First-principles data

beryllium hydrogencarbonate [No. 15] by r²SCAN => magnetic moment 0.00 μB/formula unit
FeRuRh10 [C2/m] by vdW-DF2 (remark: not the ground state) => magnetic moment 3.56 μB/formula unit
BaLaV2O6 [P4/mmm] by PBE+U => magnetic moment 0.00 μB/formula unit
Lu15ScO16Se8 [No. 8] by r²SCANh => magnetic moment 0.00 μB/formula unit
Fe6CoIrPt [No. 164] by r²SCAN => magnetic moment 21.22 μB/formula unit
Sr6As3O2 [No. 139] by r²SCAN+rVV10 => magnetic moment 0.00 μB/formula unit
double perovskite barium nickel tungstate by r²SCAN (remark: other calculations of this phase find no net moment) => magnetic moment 1.94 μB/formula unit
NaFeO6Cl [No. 149] by TM (remark: another spin order may be lower) => magnetic moment 2.00 μB/formula unit
Ra2ScAmO6 [No. 225] by r²SCAN => magnetic moment 0.00 μB/formula unit
CrVSe2Cl2 [No. 25] by r²SCAN+rVV10 (remark: the magnetic order is undecided) => magnetic moment 5.00 μB/formula unit
Ti3WN6 [No. 147] by r²SCAN => magnetic moment 0.00 μB/formula unit
KNaAl2Sb8 [No. 31] by r²SCAN+rVV10 => magnetic moment 0.00 μB/formula unit